Simulation summary

triclinic RbSCl3 (space group P-1); r2SCAN+rVV10; S–Cl nearest-neighbor distance: 2.07 Å; Rb–Cl nearest-neighbor distance: 3.19 Å
trigonal KAgTeI6 (space group P312); r2SCAN+rVV10; formation energy relative to the convex hull: 58 meV atom⁻¹; E_coh per atom: 2.17 eV atom⁻¹; mass density: 4.56 g/cm³; SOC-corrected formation energy: -0.455 eV atom⁻¹
Zr4CoPd (space group P4/mmm); PBEsol; wavenumber of the lowest-lying optical phonon at the Brillouin zone centre (negative if imaginary): 64.65 1/cm
monoclinic Ra5TeS4 (space group C2/m); r2SCAN+rVV10; mean Bader charge on radium atoms: 1.48 e; mean Bader charge on tellurium atoms: -1.41 e; mean Bader charge on sulfur atoms: -1.50 e